DFT results

NaTl-type lithium aluminide
functional: PBE0
unit cell volume (16 atoms): 253.1 Å³

Al₄N₂PAs (#8)
functional: PBEsol
unit cell volume: 245.9 Å³
number of atoms in the cell: 16
volume per atom: 15.37 Å³

Be₅Al₆Ge₅As₁₆ (#81)
functional: HSE06
unit cell volume (Z = 2): 1343 Å³

SiSn (#186)
functional: PBE
unit-cell volume: 111.6 Å³
number of formula units Z: 2
volume per atom: 27.90 Å³

Mg₄TeS₃ (#187)
functional: r2SCAN+rVV10
unit-cell volume: 156.9 Å³
number of formula units Z: 1
volume per atom: 19.61 Å³

Sc₆P₂As₃Sb (#12)
functional: r2SCAN
volume of the conventional unit cell: 497.7 Å³
number of atoms in the cell: 24

Ti₅NbC₅ (#8)
functional: r2SCAN
unit cell volume: 248.8 Å³
number of formula units Z: 2

NbC (Cmcm)
functional: r2SCAN+SOC
unit cell volume (8 atoms): 99.42 Å³
volume per atom: 12.43 Å³